crystal	symmetry	system	expt.	functional	remark	result
PaP2S6	P42/m	-	-	r²SCAN+rVV10 shifted to the HSE06 gap	-	theoretical onset above band gap 0.00 eV; onset of direct absorption at 10 per μm 4.38 eV; direct absorption at 589 nm 0.00 per μm; efficiency of an ideal solar cell 0.5 μm thick by direct absorption 12.2 %
lithium indium nickel fluoride Li₂InNiF₈	Cmmm	at 9 GPa	-	r2SCAN meta-GGA	-	volume 10.0 Å³ per atom
calcium fluoride CaF₂	P4₂/mnm	-	CaF2 (Fm-3m): refractive index 1.4 (average value), size of the birefringence 0.0025 (evaporated film, from columnar microstructure, optic axis normal to film); CaF2 (fluorite, Fm-3m): electronic permittivity 2.06 (at optical frequencies)	r²SCAN shifted to the HSE06 gap	-	refractive index at long wavelengths 1.41; electronic permittivity 1.98; refractive index at 589 nm 1.41; birefringence at long wavelengths 0.024; birefringence at 589 nm 0.025; Abbe number 100
lanthanum manganese germanide LaMn₂Ge₂	I4/mmm	(104) surface plane	-	r2SCAN meta-GGA	-	surface energy 1.12 J/m²
Zr(TeO₃)₂	Pa-3	-	-	PBE0	-	energy of formation -1.85 eV per atom
Tl4PuS4	C2/m	-	-	r²SCAN+rVV10	-	sizes of spin moments (with spin-orbit coupling, Pu) 3.85 μB; net spin moment (with spin-orbit coupling) 3.87 μB per formula unit
VRh6Sb	P4/mmm	-	-	r2SCAN meta-GGA	-	states at Fermi level with spin-orbit coupling 0.55 per eV per atom
cubic Y2O3	Ia-3	Hf on Y's site next to Zr on Y's site	-	HSE06 hybrid DFT	at or just beyond a band edge in HSE06	transition level above valence band (-1/-2) 5.69 eV; transition level below conduction band (-1/-2) -0.03 eV
Ca₃Fe₂O₅Cl₂	I4/mmm	-	-	r²SCAN+U+rVV10	-	largest spin moment within a sphere 3.76 μB
amorphous LaO₀.₉₁N₀.₃₉ on a GaSb substrate	-	-	-	r²SCAN with hybrid band edges	a learned potential made the glass; this method failed its lab check	electron barrier 1.049 eV; hole barrier 1.235 eV
LaCO	C2/m	(11-1) surface plane, top layer O, then C, from the bulk band edges	-	r2SCAN meta-GGA	-	surface electron affinity 2.30 eV
cubic YZn(110) on a cubic BaO(100) substrate, lattice match 2	-	-	-	r²SCAN+rVV10	this method failed a lab check: work of separation	work of separation 0.927 J/m²
Ti₄C₂SiSn	P-6m2	-	-	DFT (PBEsol)	-	lowest optical phonon at the zone centre (negative if imaginary) 87.53 cm⁻¹; resistivity from phonons at 300 K (in the basal plane) 14.95 μΩ cm; resistivity from phonons at 300 K (along c) 31.98 μΩ cm; electron-phonon coupling constant λ 0.304; electrons' mean free path at 300 K 9.084 nm
Sr5As2P6	C2/m	-	-	r²SCAN+rVV10	-	shear modulus 33.9 GPa; Young's modulus 82.9 GPa; Poisson ratio 0.22; density 3.77 g/cm³; hydrostatic bulk modulus 49.5 GPa; universal anisotropy index 0.46
zinc-blende InP	F-43m	Ca replacing In, in the growth that favours it most	-	r²SCAN+rVV10 with HSE06 band edges	-	formation energy with Fermi level in mid gap 1.74 eV
Cu2GeO3	Cc	-	-	HSE06 + spin-orbit coupling	-	undoped carriers of each sign (900 K) 1.7e+16 per cm³
Ag2BeSiSe4	I-4	-	-	GW (G0W0@r²SCAN)	-	theoretical band gap 2.66 eV
niobium molybdenum sulfide NbMoS₄	R3m	-	-	r²SCAN+D3(BJ)	-	energy of formation -1.15 eV per atom
EuNiGeH₂	P6₃/mmc	-	-	r2SCAN meta-GGA	-	net moment 0.00 μB per atom
CuGaOS	P2₁/c	O vacancy	-	r²SCAN with HSE06 band edges	-	unpaired electrons (charge 0) 0.00; unpaired electrons (charge -1) 1
BiZnInF6	P312	-	-	r2SCAN meta-GGA	-	electron mass (in the ab plane) 5.0 m_e; electron mass (along c) 1.6 m_e
Fe5Te4	C2/m	-	-	r2SCAN meta-GGA	-	energy of formation -0.07 eV per atom
Y₄CuTe₂Se	P2/m	-	-	r²SCAN+rVV10	-	elastic constant (C44) 44.1 GPa; elastic constant (C55) 47.1 GPa; elastic constant (C66) 36.4 GPa; elastic constant (C15) -17.4 GPa; elastic constant (C25) 22.9 GPa; elastic constant (C35) -0.8 GPa
C₄H₆CuN₈	P2₁/c	-	-	r²SCAN+rVV10	-	energy of formation 0.04 eV per atom
tin oxide SnO	Pmn2₁	at 600 K	-	r²SCAN+rVV10	-	median speed (heat carriers along the best direction) 2.3 km/s; median lifetime (heat carriers along the best direction) 18 ps
wolframite-type GaTaO₄	-	(001) surface plane, 9.9 Å film	-	r2SCAN meta-GGA	-	surface ionization energy 7.24 eV
radium mercury fluoride RaHgF₄	C2/c	-	-	r2SCAN meta-GGA	-	electron density of states mass 0.60 m_e; effective density of conduction states at 300 K 1.2e+19 per cm³; distance to the next conduction band 1.82 eV; hole mass 4.8 m_e; hole density of states mass 7.2 m_e; effective density of valence states at 300 K 4.9e+20 per cm³
SrCaZr₈(PO₄)₁₂	P-1	-	-	r²SCAN shifted to the HSE06 gap	-	onset of direct absorption at 1 per μm 6.35 eV; theoretical onset above band gap 0.04 eV; onset of direct absorption at 10 per μm 6.65 eV; direct absorption at 589 nm 0.00 per μm; efficiency of an ideal solar cell 0.5 μm thick by direct absorption 0.0 %
K₄SeTe	R-3m	-	-	HSE06 hybrid DFT	-	theoretical smallest direct gap 2.780 eV
barium plutonium oxide Ba₂Pu₂O₇	Imma	-	-	r²SCAN+U	-	magnetisation 0.37 T
yttrium bismuth sulfide YBiS₃	P2₁/m	electron transport	-	HSE06 + spin-orbit coupling	-	Seebeck coefficient at 600 K (doping 1e+18 per cm³) -658 μV/K; Seebeck coefficient at 600 K (doping 1e+19 per cm³) -460 μV/K; Seebeck coefficient at 600 K (doping 1e+20 per cm³) -265 μV/K; Seebeck coefficient at 600 K (doping 1e+21 per cm³) -86 μV/K
Pt12ZnGa3	P4/mmm	-	-	r2SCAN meta-GGA	-	states at the Fermi level 0.75 per eV per atom